DFT results

- Nb2Ga in I4/mmm: r2SCAN-L volume of the conventional unit cell (Z = 2) 103.2 Å³
- CsAgMgSe₂ (cesium silver magnesium selenide) in P4̄m2: DFT (LDA) volume of the conventional unit cell 145.5 Å³, number of formula units Z 1
- Zr2NbVN4 in P1: MACE-MPA-0 (machine-learned potential) volume of the conventional unit cell (Z = 1) 89.68 Å³, volume per atom 11.21 Å³
- V3Mo13 in Amm2: PET-MAD-S 1.6 (machine-learned potential) volume of the conventional unit cell 487.1 Å³, number of formula units Z 2
- Co-Cu-Al compound CoCuAl₂ in P6̄m2: PET-OMat-S (machine-learned potential) volume of the conventional unit cell 51.78 Å³, number of atoms in the cell 4
- HfFe2Si2 in I4/mmm: DFT-r2SCAN volume of the conventional unit cell (Z = 2) 140.1 Å³
- TaNbMo in I4/mmm: DFT-PBEsol volume of the conventional unit cell (24 atoms) 401.6 Å³, volume per atom 16.73 Å³
- chalcopyrite zinc tin nitride: BLYP+U volume of the conventional unit cell (16 atoms) 228.1 Å³, volume per atom 14.26 Å³
- Li2HgSiS2Se2 in Fmm2: PBEsol+D3 volume of the conventional unit cell 682.9 Å³, number of formula units Z 4, volume per atom 21.34 Å³
- BeCdSn₂SbAs₃ in Cm: DFT-r2SCAN volume of the conventional unit cell 424.0 Å³, number of atoms in the cell 16, volume per atom 26.50 Å³
- WMoS₃Te in P3m1: PBE+D3(BJ) volume of the conventional unit cell (12 atoms) 227.1 Å³, volume per atom 18.93 Å³
- Li₂FePd₃O₈ (lithium iron palladium oxide) in R3̄m: DFT-r2SCAN volume of the conventional unit cell (hexagonal axes) 464.9 Å³, number of atoms in the cell 42, volume per atom 11.07 Å³
- NaYO2 in I41/amd: DFT-PBEsol volume of the conventional unit cell (Z = 4) 214.0 Å³, volume per atom 13.37 Å³
- Ta₃Nb₃Ge₂ (tantalum niobium germanide) in R32: DFT-PBE volume of the conventional unit cell (hexagonal axes, 24 atoms) 414.7 Å³
- Ti₂BN in Cmcm: r2SCAN+rVV10 volume of the conventional unit cell (Z = 4) 160.6 Å³, volume per atom 10.04 Å³
- L12 Pt₃Pb in Pm3̄m: optB88-vdW volume of the conventional unit cell 70.91 Å³, number of atoms in the cell 4, volume per atom 17.73 Å³
- Ni-Sn compound Ni₃Sn₄ in C2/m: DFT-r2SCAN volume of the conventional unit cell (Z = 2) 248.7 Å³
- Ag4BN2Cl in P4/mmm: DFT-PBEsol volume of the conventional unit cell (8 atoms) 123.9 Å³
- Sr2CrNbO6 in Fm-3m: DFT-r2SCAN volume of the conventional unit cell 489.6 Å³, number of atoms in the cell 40, volume per atom 12.24 Å³
- AuBe5-type ZrNi₅: r2SCAN0 volume of the conventional unit cell (24 atoms) 307.9 Å³
- Ca-Zn compound Ca₃Zn in Pm3̄m: DFT-PBEsol volume of the conventional unit cell 124.2 Å³, number of atoms in the cell 4
- SrHfNb₂O₈ (strontium hafnium niobium oxide) in P3̄m1: r2SCAN+D3(BJ) volume of the conventional unit cell (12 atoms) 201.6 Å³, volume per atom 16.80 Å³
- Ta-Co compound Ta₈Co in I4/mmm: DFT-PBEsol volume of the conventional unit cell (18 atoms) 302.0 Å³, volume per atom 16.78 Å³
- Hf-Al compound Hf₂Al in I4/mcm: r2SCAN+rVV10 volume of the conventional unit cell 240.6 Å³, number of atoms in the cell 12